{"compound": "TaNiPdPt", "space_group": "I-4m2, No. 119", "method": "r2SCAN", "Ni quadrupolar coupling magnitude [MHz]": 22.6, "highest Ni NQR frequency [MHz]": 11.3, "EFG Vzz (Pd) [×10²¹ V/m²]": 2.10, "ηQ(Pd)": 0.00, "Pd quadrupolar coupling magnitude [MHz]": 33.5, "highest Pd NQR frequency [MHz]": 10.1}
{"compound": "MgIn2F8", "space_group": "C2/m", "method": "r2SCAN", "In quadrupolar coupling magnitude [MHz]": 183, "highest In NQR frequency [MHz]": 30.0}